DFT results

With DFT (r2SCAN), we obtain for CuRhLa<sub>4</sub> (P2<sub>1</sub>/m) a bulk resistivity times mean free path along the axis where the product is largest of 39.0 ×10⁻¹⁶ Ω m².
Calculations on ordered GaP<sub>0.8</sub>Sb<sub>0.2</sub>(100) surface (I-4) (film 8.8 angstroms in thickness) with HSE12s+SOC yield a computed E<sub>g</sub> (direct) of 1.635 eV.
With hybrid DFT (HSE06), we obtain for Ga<sub>2</sub>In<sub>3</sub>As<sub>2</sub>Sb<sub>3</sub> (R3m) a computed gap between the highest occupied and lowest unoccupied levels of 0.084 eV.
Calculations on PdMnSi (Pnma) with DFT (r2SCAN) yield a plasma energy ħω_p of 3.34 eV, a root mean square (RMS) electron velocity on the Fermi surface of 4.42 ×10⁵ m/s, a resistivity–mean free path product (ρλ) of 23.3 ×10⁻¹⁶ Ω m², an ω<sub>p</sub>,min of 3.25 eV, a maximum plasma frequency of 3.46 eV and a resistivity scaling figure of merit ρλ for the best axis of 21.5 ×10⁻¹⁶ Ω m².
Calculations on YbPdC<sub>2</sub>O<sub>6</sub> (P-1) with DFT (r2SCAN) yield a bulk resistivity times mean free path along the axis where the product is largest of 209 ×10⁻¹⁶ Ω m² and a charge-current spin polarization P<sub>j</sub> of 100 %.
With DFT (r2SCAN), we obtain for Mo<sub>5</sub>W<sub>6</sub>Sc (Immm) an ε″ (interband, 0.5 eV) of 94, an ε″ (interband, 0.75 eV) of 49, an ε″ (interband, 1 eV) of 42, an ε″ (interband, 1.25 eV) of 37, an ε″ (interband, 1.5 eV) of 33 and an ε″ (interband, 2 eV) of 26.
With DFT (r2SCAN), we obtain for K4MgF5 (I4/m) a plasma energy ħω_p of 1.55 eV, a root mean square (RMS) electron velocity on the Fermi surface of 4.00 ×10⁵ m/s, a resistivity–mean free path product (ρλ) of 87.4 ×10⁻¹⁶ Ω m², an ω<sub>p</sub>,min of 0.73 eV, a maximum plasma frequency of 2.48 eV and a resistivity scaling figure of merit ρλ for the best axis of 37.4 ×10⁻¹⁶ Ω m².
Calculations on Na3Al(PO4)2 (C2/m) with DFT (r2SCAN) yield a stiffness coefficient c<sub>46</sub> of 20.0 GPa.
Calculations on HgTlBr<sub>3</sub> (P2<sub>1</sub>/m) with r²SCAN+rVV10 yield an average Bader volume of Tl of 32.0 Å³, an average Bader volume of Hg of 23.0 Å³ and an average Bader volume of Br of 35.8 Å³.
Calculations on NpLiF<sub>6</sub> (Fm-3m) with DFT (r2SCAN) yield a formation energy relative to the convex hull of 0.0 meV/atom, an E<sub>coh</sub> of 4.90 eV per atom, a calculated density of 4.37 g/cm3 and a DFT+SOC formation energy of -3.526 eV per atom.
Calculations on SnPbSc<sub>2</sub>O<sub>6</sub> (R3) with DFT-PBEsol yield an ε(0) of 23.0.
Calculations on AlCo<sub>7</sub> (Fm-3m) (under biaxial strain of -0.8% in the (001) plane) with DFT (LDA) yield a DOS within ~0.2 eV of E<sub>F</sub> of 1.473 states/eV per atom, a spin polarisation near the Fermi level of -56.25 % and a maximum local spin moment of 1.372 Bohr magnetons.
With r²SCAN+rVV10, we obtain for C8H12N2NiO4S2 (P21) an energy cost of exfoliation per unit area (ΔE<sub>exf</sub>) of 13.6 meV/Å^2, an exfoliation energy per atom of 14 meV/atom, an E<sub>exf</sub> (unrelaxed layer) of 17.4 meV/Å^2 and an ionization potential (IP) of the isolated layer of 5.17 eV.
Calculations on a-Si<sub>64</sub>H<sub>27</sub>N<sub>9</sub> (ρ = 2.388 g/cm³) with r²SCAN+rVV10 (remark: a learned potential made the glass) yield a pressure of 6.1 GPa.
Calculations on TaTiLaGe<sub>2</sub> (I-4m2) with DFT (r2SCAN) yield an average La Bader charge of 1.49 e, an average Ti Bader charge of 1.11 e, an average Ta Bader charge of 0.32 e and an average Ge Bader charge of -1.46 e.
Calculations on NaScTe<sub>2</sub> (R3m) with mBEEF yield an electron effective mass m* of 0.82 m_0.
With r²SCAN+rVV10 shifted to the HSE06 gap, we obtain for C<sub>13</sub>H<sub>13</sub>CuN<sub>3</sub>O<sub>3</sub> (P2<sub>1</sub>) a direct absorption edge (α = 1 μm⁻¹) of 3.06 eV, a computed offset of the absorption onset above the band gap of 0.04 eV, a direct absorption edge (α = 10 μm⁻¹) of 4.83 eV, a direct absorption coefficient at 589 nm of 0.00 per μm and a photovoltaic efficiency limit of a 0.5 μm film from direct optical transitions of 2.7 %.
Calculations on Y<sub>3</sub>Si<sub>6</sub>N<sub>11</sub> (P4bm) with DFT (r2SCAN) yield a calculated density of 4.12 g/cm3, an E<sub>hull</sub> (compound itself excluded from the hull) of -44 meV/atom and an E<sub>coh</sub> of 6.19 eV per atom.
Calculations on Cr<sub>3</sub>CoP<sub>6</sub>Te<sub>2</sub>O<sub>24</sub> (P1) with r²SCAN+U yield a volume per atom of 12.6 Å3/atom.
Calculations on IrPd2Zn8 (Immm) with DFT (r2SCAN) yield an incompressibility of 135 GPa.
Calculations on AlNi<sub>2</sub>Mg<sub>3</sub>La<sub>2</sub> (Cm) with DFT (r2SCAN) yield an average Bader volume of La of 25.8 Å³, an average Bader volume of Mg of 10.2 Å³, an average Bader volume of Ni of 32.3 Å³ and an average Bader volume of Al of 21.8 Å³.
Calculations on TaSbO<sub>4</sub> (Pna2<sub>1</sub>) with DFT (r2SCAN) yield an average Ta Bader charge of 3.05 e, an average Sb Bader charge of 2.04 e and an average O Bader charge of -1.27 e.
Calculations on tychite (Na<sub>6</sub>Mg<sub>2</sub>C<sub>4</sub>O<sub>16</sub>S) (at 300 kelvin) with DFT (r2SCAN) yield a frequency at 50% cumulative lattice thermal conductivity of 53 cm⁻¹ and a frequency at 90% cumulative lattice thermal conductivity of 170 cm⁻¹.
With r²SCAN+rVV10, we obtain for Cu<sub>3</sub>Al(100) on Ti<sub>3</sub>SiC<sub>2</sub>(0001) a work of separation W<sub>sep</sub> of 4.05 J m⁻², a smallest cross-interface atomic separation of 2.53 angstrom and a contact potential difference Φ(Cu<sub>3</sub>Al) − Φ(Ti<sub>3</sub>SiC<sub>2</sub>) of 0.07 eV.
With r²SCAN+rVV10 with HSE06 band edges, we obtain for a selenium-site vacancy in In<sub>4</sub>CdP<sub>4</sub>Se (R3m) a zero-phonon energy for electron capture at a centre of charge +2 of 0.75 eV, a Franck–Condon relaxation energy on electron trapping by the +2 charge state of 0.72 eV, a ⟨ħω⟩ (e⁻ capture, initial q = +2) of 12 meV, a lower bound on the Huang–Rhys factor S for electron capture in charge state +2 of 58.6 and a classical activation energy for non-radiative electron capture by a centre of charge +2 of 0.00 eV.
Calculations on cubic pyrochlore Ta<sub>2</sub>Ca<sub>2</sub>O<sub>7</sub> with r²SCAN shifted to the HSE06 gap yield a direct absorption edge (α = 10 μm⁻¹) of 5.37 eV, a direct absorption coefficient at 589 nm of 0.00 per μm and a photovoltaic efficiency limit of a 0.5 μm film from direct optical transitions of 0.1 %.
With DFT (r2SCAN), we obtain for La2Zn4GaGe3 (P-4m2) a formation energy per atom of -0.54 eV per atom.
With DFT (r2SCAN), we obtain for CuCo<sub>6</sub>Ti<sub>5</sub> (Immm) (under uniaxial strain of -3% in the [001] direction) a longest Ti–neighbour distance in the first coordination sphere of 3.137 angstrom and an average lateral strain of 1.176 %.
With DFT (r2SCAN), we obtain for YVFe2 (P4/mmm) a bare Drude plasma energy of 3.92 eV, a smallest principal value of unscreened ħω_p of 3.03 eV, a lowest volume plasmon energy E<sub>p</sub> of 14.15 eV, a quasi-static Q<sub>LSPR</sub> (−ε<sub>1</sub>/ε<sub>2</sub>) at 633 nm of 0.15, a solar absorptance α<sub>s</sub> (opaque) of 40 % and a visible transmittance T<sub>vis</sub> at a film thickness of 10 nm of 22 %.
Calculations on ZrCs<sub>2</sub>O<sub>3</sub> (Cmcm) with DFT (r2SCAN) yield a vibrational free energy at 50 K of 44 meV/atom, a vibrational free energy at 100 K of 38 meV/atom, a vibrational free energy at 200 K of 18 meV/atom, a vibrational free energy at 298 K of -12 meV/atom, a vibrational free energy at 600 K of -143 meV/atom and a vibrational free energy at 1000 K of -374 meV/atom.
Calculations on TiP-type HfAs (P63/mmc) with DFT (r2SCAN) yield an average Bader volume of Hf of 14.2 Å³ and an average Bader volume of As of 25.3 Å³.
With DFT (r2SCAN), we obtain for BiSnPd<sub>5</sub> (P4/mmm) a DOS at the Fermi level (SOC included) of 0.42 per eV per atom.